Task: estimate the DFT-r2SCAN result for monoclinic AuGaSi in #12.
Answer: formation energy 0.0 eV per atom

Q: What does DFT-HSE06 give for monoclinic MgZnO2 in #15 (remark: doubtful: it includes the strain energy of another functional's geometry)?
A: The formation energy is -2.0 eV per atom.